First-principles data

monoclinic Ca2Rb2TeO6 in #12 was studied in AMSET (r2SCAN's bands fitted to HSE06's, with spin-orbit coupling), where its hole mobility at 300 K (AMSET) equals 1 cm²/Vs, its maximum p-type power factor at 300 K from AMSET equals 5.8 μW/(cm K²), its thermoelectric power from AMSET for 10¹⁹ holes/cm³ at 300 K equals 479 uV/K, its p-type conductivity at p = 10¹⁹ cm⁻³ and 300 K (AMSET) equals 2 S/cm, its peak p-type ZT at 300 K with an assumed lattice thermal conductivity equals 0.15 and its hole drift mobility along the second-best axis at T = 300 K from AMSET equals 1 cm²/Vs.

ZnGa2GeN4 in P-42m (temperature: 300, carriers: holes, doping: 19) was studied in AMSET in r2SCAN with spin-orbit coupling, where its hole mobility at 300 K (AMSET) equals 173 cm²/Vs, its thermoelectric power from AMSET for 10¹⁹ holes/cm³ at 300 K equals 258 uV/K and its maximum p-type power factor at 300 K from AMSET equals 13.6 μW/(cm K²).

Within AMSET without the carriers' screening of phonons (r2SCAN's bands fitted to HSE06's, with spin-orbit coupling), 2H-NbLiS2 (temperature: 300, bands: hse06, carriers: holes, doping: 19) is found to have a hole mobility at 300 K (AMSET) of 305 cm²/Vs, a hole drift mobility along the second-best axis at T = 300 K from AMSET of 322 cm²/Vs, a relative contribution of polar optical phonons to hole scattering in the pure crystal at 300 K of 93 %, a polar optical phonon scattering rate of holes in the pure crystal at 300 K of 10.2 per ps, a hole mobility at p = 10¹⁹ cm⁻³ and 300 K (AMSET) of 110 cm²/Vs and a p-type conductivity at p = 10¹⁹ cm⁻³ and 300 K (AMSET) of 177 S/cm.

Within AMSET in r2SCAN with spin-orbit coupling, trigonal BiSmO2S in #156 (temperature: 300, carriers: holes, doping: 19) is found to have a hole mobility at 300 K (AMSET) of 30 cm²/Vs, a thermoelectric power from AMSET for 10¹⁹ holes/cm³ at 300 K of 258 uV/K and a maximum p-type power factor at 300 K from AMSET of 13.4 μW/(cm K²).

Within AMSET (r2SCAN's bands fitted to HSE06's, with spin-orbit coupling), GaPN2 in Cc is found to have a hole mobility at 300 K (AMSET) of 165 cm²/Vs, a maximum p-type power factor at 300 K from AMSET of 7.9 μW/(cm K²), a thermoelectric power from AMSET for 10¹⁹ holes/cm³ at 300 K of 225 uV/K, a p-type conductivity at p = 10¹⁹ cm⁻³ and 300 K (AMSET) of 117 S/cm, a peak p-type ZT at 300 K with an assumed lattice thermal conductivity of 0.20 and a hole drift mobility along the second-best axis at T = 300 K from AMSET of 71 cm²/Vs.

Within AMSET in r2SCAN, PdGeS3 in Pmma (temperature: 300, carriers: holes, doping: 19) is found to have a hole mobility at 300 K (AMSET) of 58 cm²/Vs, a thermoelectric power from AMSET for 10¹⁹ holes/cm³ at 300 K of 287 uV/K and a maximum p-type power factor at 300 K from AMSET of 8.2 μW/(cm K²).

rhombohedral HgSrO2 in #166 (temperature: 300, bands: hse06, carriers: holes, doping: 19) was studied in AMSET (r2SCAN's bands fitted to HSE06's, with spin-orbit coupling), where its hole mobility at 300 K (AMSET) equals 7 cm²/Vs, its hole drift mobility along the second-best axis at T = 300 K from AMSET equals 5 cm²/Vs, its relative contribution of polar optical phonons to hole scattering in the pure crystal at 300 K equals 99 %, its polar optical phonon scattering rate of holes in the pure crystal at 300 K equals 149.5 per ps, its hole mobility at p = 10¹⁹ cm⁻³ and 300 K (AMSET) equals 9 cm²/Vs and its p-type conductivity at p = 10¹⁹ cm⁻³ and 300 K (AMSET) equals 14 S/cm.

CaAlTeBr3 in P3m1 (temperature: 300, carriers: holes, doping: 19) was studied in AMSET in r2SCAN with spin-orbit coupling, where its hole mobility at 300 K (AMSET) equals 26 cm²/Vs and its thermoelectric power from AMSET for 10¹⁹ holes/cm³ at 300 K equals 275 uV/K.

Mg2Zn3SeS4 in I-4m2 was studied in AMSET (r2SCAN's bands fitted to HSE06's, with spin-orbit coupling), where its hole mobility at 300 K (AMSET) equals 16 cm²/Vs, its thermoelectric power from AMSET for 10¹⁹ holes/cm³ at 300 K equals 441 uV/K, its p-type conductivity at p = 10¹⁹ cm⁻³ and 300 K (AMSET) equals 21 S/cm, its hole drift mobility along the second-best axis at T = 300 K from AMSET equals 20 cm²/Vs, its hole mobility at p = 10¹⁹ cm⁻³ and 300 K (AMSET) equals 13 cm²/Vs and its polar optical phonon scattering rate of holes in the pure crystal at 300 K equals 72.2 per ps.

Within AMSET (r2SCAN's bands fitted to HSE06's, with spin-orbit coupling), orthorhombic ZnBa2S3 in #62 (temperature: 300, bands: hse06, carriers: holes, doping: 19) is found to have a hole mobility at 300 K (AMSET) of 6 cm²/Vs, a hole drift mobility along the second-best axis at T = 300 K from AMSET of 6 cm²/Vs, a relative contribution of polar optical phonons to hole scattering in the pure crystal at 300 K of 99 %, a polar optical phonon scattering rate of holes in the pure crystal at 300 K of 226.3 per ps, a hole mobility at p = 10¹⁹ cm⁻³ and 300 K (AMSET) of 9 cm²/Vs and a p-type conductivity at p = 10¹⁹ cm⁻³ and 300 K (AMSET) of 14 S/cm.

Within AMSET (r2SCAN's bands fitted to HSE06's, with spin-orbit coupling), orthorhombic CuCsO2 in #63 is found to have a hole mobility at 300 K (AMSET) of 1 cm²/Vs, a thermoelectric power from AMSET for 10¹⁹ holes/cm³ at 300 K of 517 uV/K, a p-type conductivity at p = 10¹⁹ cm⁻³ and 300 K (AMSET) of 2 S/cm, a hole drift mobility along the second-best axis at T = 300 K from AMSET of 1 cm²/Vs, a hole mobility at p = 10¹⁹ cm⁻³ and 300 K (AMSET) of 2 cm²/Vs and a polar optical phonon scattering rate of holes in the pure crystal at 300 K of 582.5 per ps.